Simulation summary

Q: What does r2SCAN meta-GGA give for NbPd$_{7}$Sb$_{2}$ [No. 139]?
A: The formation energy is -0.4 eV per atom.